Computed values

crystal  space group  theory  result
rubidium bismuth telluride (RbBiTe₂)  R3̄m  r2SCANh  unit-cell volume (hexagonal axes) 466.9 Å³; number of atoms in the cell 12
Pd3Ga  Pm-3m  r2SCAN  unit-cell volume 58.64 Å³; number of atoms in the cell 4